[HSE06, on the structure from r2SCANh, of the electrons alone, at long wavelengths] LiGaAl3P3S2 (Cmc21): index of refraction calculated with HSE06 = 2.434, optical birefringence from the HSE06 hybrid functional = 0.188
[HSE06, on the structure from HSEsol, of the electrons alone, at long wavelengths] tetragonal ZnBeSe2 (I-42d, tetragonal): index of refraction calculated with HSE06 = 2.421, optical birefringence from the HSE06 hybrid functional = 0.027
[HSE06, on the structure from r2SCAN0, of the electrons alone, at long wavelengths] cubic scandium oxide: index of refraction calculated with HSE06 = 1.982, optical birefringence from the HSE06 hybrid functional = 0.000 [experimental value: refractive index 1.88 (at 550 nm)]